Simulation summary

At the PET-OMat-S (machine-learned potential) level, Si3P4 (space group I-43d) shows a volume of the unit cell of 525.9 Å³ and a number of atoms in the cell of 28.
At the r²SCAN level, B2 AuMg (space group Pm-3m) shows a unit-cell volume (Z = 1) of 35.01 Å³ and a volume per atom of 17.50 Å³.
At the PBE+D3(BJ) level, HfPtSe₄ (space group P2/m) shows a cell volume (Z = 1) of 134.7 Å³.
At the r²SCAN level, VW3O8 (space group Pmmm) shows a conventional cell volume (Z = 2) of 260.5 Å³.